{"formula": "tetragonal SnGeC5Si", "sg": "No. 82", "xc": "DFT-r2SCAN", "unit-cell volume [Å³]": 170.7, "number of atoms in the cell": 16}
{"formula": "triclinic LiMnO(AsO4)", "sg": "No. 2", "xc": "r²SCAN+U", "unit cell volume (Z = 2) [Å³]": 165.6, "volume per atom [Å³]": 10.35}